Simulation summary

Formula, Space group, Functional, Remark, Result
Y2IrGe, "Amm2, no. 38", DFT-r2SCAN, -, unit-cell volume 177.9 Å³; number of atoms in the cell 8; volume per atom 22.24 Å³
WRh3, "Pm-3m, no. 221", rev-vdW-DF2, -, volume of the unit cell 56.43 Å³; number of atoms in the cell 4
Sc3AsSe6, C2/c, r²SCAN+rVV10, -, volume of the unit cell (Z = 8) 1954 Å³
Ba2Se, P-3m1, r²SCAN+rVV10, -, cell volume (3 atoms) 144.8 Å³
SnHfO4, Cmmm, DFT-PBEsol, doubtful, conventional cell volume (Z = 2) 147.6 Å³
Hf6ZrTiN2, "Fm-3m, no. 225", DFT-HSE06, -, cell volume V 721.8 Å³; number of formula units Z 4
Fr2KYCl6, "Fm-3m, no. 225", r²SCAN+SOC, -, unit cell volume 1415 Å³; number of formula units Z 4
Mg3Pd12Al, P4/mmm, DFT-r2SCAN, -, volume of the unit cell (Z = 1) 240.3 Å³